DFT results

r²SCAN+rVV10 run on Cd₂As₃At (space group C2/c) finished: volume of the conventional unit cell (Z = 4) = 648.7 Å³
PET-MAD-S 1.6 (machine-learned potential) run on AlGa₂NAs₂ (space group Imm2) finished: volume of the conventional unit cell (12 atoms) = 217.6 Å³
HSE06+D3 run on V2Se3SN6Cl4 (space group P1) finished: cell volume V = 321.6 Å³, number of formula units Z = 1
r²SCAN+rVV10 run on Zr₄PtCu (space group Cmmm) finished: unit cell volume = 234.4 Å³, number of formula units Z = 2, volume per atom = 19.53 Å³
r2SCAN run on Ca2MgWO6 (space group R-3) finished: unit cell volume (hexagonal axes, 30 atoms) = 348.6 Å³
MACE-MPA-0 (machine-learned potential) run on Lu₂BiSbO₆ (space group R3) finished: volume of the conventional unit cell (hexagonal axes) = 494.5 Å³, number of formula units Z = 3, volume per atom = 16.48 Å³
HSE06 run on LaNi2Si2 (space group I4/mmm) finished: unit cell volume (10 atoms) = 161.6 Å³
SOGGA11 run on SrTlGaP₂ (space group C2/m) finished: unit cell volume = 514.4 Å³, number of atoms in the cell = 20, volume per atom = 25.72 Å³
r2SCAN run on BaCa₂LaCu (space group P4/mmm) finished: unit cell volume = 198.1 Å³, number of formula units Z = 1
PET-OMAD-S (machine-learned potential) run on ZnHgTe₂ (space group P4̄m2) finished: cell volume = 124.6 Å³, number of formula units Z = 1, volume per atom = 31.16 Å³
r2SCAN run on Zr₅AgIn₄ (space group P4/mmm) finished: unit cell volume = 214.8 Å³, number of atoms in the cell = 10
PET-OMat-S (machine-learned potential) run on Ag₅Cu₂ (space group R3̄m) finished: cell volume (hexagonal axes, 21 atoms) = 340.5 Å³